DFT results

optB86b-vdW gives the Zr-Ir-Sn compound ZrIrSn (No. 190) a conventional cell volume of 343.8 Å³ and a number of atoms in the cell of 18.